DFT results

SnInF₃ (space group Cm), hole transport / HSE06 + spin-orbit coupling / highest power factor over relaxation time (300 K) 4.8 ×10¹⁰ W/(m K² s) / highest power factor over relaxation time (600 K) 13 ×10¹⁰ W/(m K² s) / highest power factor over relaxation time (900 K) 24 ×10¹⁰ W/(m K² s)
Li₂KAs (space group Pmmn), hole transport / HSE06 + spin-orbit coupling / highest power factor over relaxation time (300 K) 9.9 ×10¹⁰ W/(m K² s) / highest power factor over relaxation time (600 K) 20 ×10¹⁰ W/(m K² s) / highest power factor over relaxation time (900 K) 29 ×10¹⁰ W/(m K² s)
BaB₂F₈ (space group C2/m), electron transport / HSE06 + spin-orbit coupling / highest power factor over relaxation time (300 K) 4.1 ×10¹⁰ W/(m K² s) / highest power factor over relaxation time (600 K) 12 ×10¹⁰ W/(m K² s) / highest power factor over relaxation time (900 K) 22 ×10¹⁰ W/(m K² s)
GaAgTeS (space group Cc), hole transport / HSE06 + spin-orbit coupling / highest power factor over relaxation time (300 K) 13 ×10¹⁰ W/(m K² s) / highest power factor over relaxation time (600 K) 25 ×10¹⁰ W/(m K² s) / highest power factor over relaxation time (900 K) 33 ×10¹⁰ W/(m K² s)
NaTlO2 (space group R-3m), electrons / HSE06 + spin-orbit coupling / highest power factor over relaxation time (300 K) 2.2 ×10¹⁰ W/(m K² s) / highest power factor over relaxation time (600 K) 5.9 ×10¹⁰ W/(m K² s) / highest power factor over relaxation time (900 K) 11 ×10¹⁰ W/(m K² s)
CdHgTe₂ (space group Cm), electron transport / r2SCAN + spin-orbit coupling (remark: The undoped crystal's own electrons and holes change the coefficient by 10 μV/K or more up to 10¹⁸ per cm³ at 600 K and up to 10¹⁸ at 900 K, and the second set's often at heavier doping and lower temperature too. Those values hang on the gap, and on giving electrons and holes the same relaxation time. r2SCAN usually makes a gap too narrow. HSE06 gives these bands a gap of 0.46 eV) / highest power factor over relaxation time (with a coefficient of at least 100 microvolt per K, 300 K) 0.44 ×10¹⁰ W/(m K² s) / highest power factor over relaxation time (with a coefficient of at least 100 microvolt per K, 600 K) 1.6 ×10¹⁰ W/(m K² s) / highest power factor over relaxation time (with a coefficient of at least 100 microvolt per K, 900 K) 3.4 ×10¹⁰ W/(m K² s)
In2SiTe6 (space group C2/c), electrons / r2SCAN + spin-orbit coupling (remark: The undoped crystal's own electrons and holes change the coefficient by 10 μV/K or more up to 10¹⁹ per cm³ at 900 K, and the second set's often at heavier doping and lower temperature too. Those values hang on the gap, and on giving electrons and holes the same relaxation time. r2SCAN usually makes a gap too narrow. HSE06 gives these bands a gap of 1.22 eV) / highest power factor over relaxation time (300 K) 12 ×10¹⁰ W/(m K² s) / highest power factor over relaxation time (600 K) 20 ×10¹⁰ W/(m K² s) / highest power factor over relaxation time (900 K) 23 ×10¹⁰ W/(m K² s)
Cu₂SiSe₃ (space group Cc), electron transport / HSE06 + spin-orbit coupling / highest power factor over relaxation time (300 K) 6.5 ×10¹⁰ W/(m K² s) / highest power factor over relaxation time (600 K) 17 ×10¹⁰ W/(m K² s) / highest power factor over relaxation time (900 K) 26 ×10¹⁰ W/(m K² s)
CaGe₃S₄ (space group Cmcm), electron transport / r2SCAN + spin-orbit coupling (remark: The undoped crystal's own electrons and holes change the coefficient by 10 μV/K or more up to 10¹⁸ per cm³ at 900 K, and the second set's often at heavier doping and lower temperature too. Those values hang on the gap, and on giving electrons and holes the same relaxation time. r2SCAN usually makes a gap too narrow. HSE06 gives these bands a gap of 1.10 eV) / highest power factor over relaxation time (with a coefficient of at least 100 microvolt per K, 300 K) 6.5 ×10¹⁰ W/(m K² s)
Cu2ZnGeSe2S2 (space group Fmm2), electrons / r2SCAN + spin-orbit coupling (remark: The undoped crystal's own electrons and holes change the coefficient by 10 μV/K or more up to 10¹⁸ per cm³ at 600 K and up to 10¹⁹ at 900 K, and the second set's often at heavier doping and lower temperature too. Those values hang on the gap, and on giving electrons and holes the same relaxation time. r2SCAN usually makes a gap too narrow. HSE06 gives these bands a gap of 1.13 eV) / highest power factor over relaxation time (with a coefficient of at least 100 microvolt per K, 300 K) 2.5 ×10¹⁰ W/(m K² s) / highest power factor over relaxation time (with a coefficient of at least 100 microvolt per K, 600 K) 12 ×10¹⁰ W/(m K² s)
C₆H₅NO₇PbS (space group P1̄), hole transport / r2SCAN + spin-orbit coupling / highest power factor over relaxation time (300 K) 10 ×10¹⁰ W/(m K² s) / highest power factor over relaxation time (600 K) 13 ×10¹⁰ W/(m K² s)
Rb₂PtC₄N₄ (space group Imma), hole transport / HSE06 + spin-orbit coupling / highest power factor over relaxation time (300 K) 17 ×10¹⁰ W/(m K² s) / highest power factor over relaxation time (600 K) 23 ×10¹⁰ W/(m K² s) / highest power factor over relaxation time (900 K) 26 ×10¹⁰ W/(m K² s)
AlLuO₃ (space group I4/mcm), hole transport / r2SCAN + spin-orbit coupling / highest power factor over relaxation time (300 K) 35 ×10¹⁰ W/(m K² s) / highest power factor over relaxation time (600 K) 63 ×10¹⁰ W/(m K² s) / highest power factor over relaxation time (900 K) 74 ×10¹⁰ W/(m K² s)
chalcopyrite CdGeAs₂, electron transport / r2SCAN + spin-orbit coupling (remark: The undoped crystal's own electrons and holes change the coefficient by 10 μV/K or more up to 10¹⁸ per cm³ at 600 K and up to 10¹⁸ at 900 K, and the second set's often at heavier doping and lower temperature too. Those values hang on the gap, and on giving electrons and holes the same relaxation time. r2SCAN usually makes a gap too narrow. HSE06 gives these bands a gap of 0.52 eV) / highest power factor over relaxation time (300 K) 0.52 ×10¹⁰ W/(m K² s) / highest power factor over relaxation time (600 K) 1.6 ×10¹⁰ W/(m K² s) / highest power factor over relaxation time (900 K) 5.1 ×10¹⁰ W/(m K² s)
CuCaSF (space group P4/nmm), hole transport / r2SCAN + spin-orbit coupling / highest power factor over relaxation time (300 K) 17 ×10¹⁰ W/(m K² s) / highest power factor over relaxation time (600 K) 30 ×10¹⁰ W/(m K² s) / highest power factor over relaxation time (900 K) 38 ×10¹⁰ W/(m K² s)
Sr₆TeSe₃S₂ (space group C2/m), hole transport / r2SCAN + spin-orbit coupling / highest power factor over relaxation time (300 K) 4.1 ×10¹⁰ W/(m K² s) / highest power factor over relaxation time (600 K) 11 ×10¹⁰ W/(m K² s) / highest power factor over relaxation time (900 K) 16 ×10¹⁰ W/(m K² s)